First-principles data

With r2SCAN, we obtain for the orthorhombic Pd3B(001) surface (Pnma) an adsorption energy of the undissociated CO2 molecule with the r²SCAN meta-GGA of -0.19 eV.